Computed values

Formula	Symmetry	Method	Result
anti-CdCl2-type Cs2O	R-3m, rhombohedral	GGA-PBEsol	volume of the unit cell (hexagonal axes) 304.2 Å³; number of formula units Z 3
MgZnO2	Pmmn	GGA-PBEsol	volume of the unit cell 76.37 Å³; number of formula units Z 2; volume per atom 9.546 Å³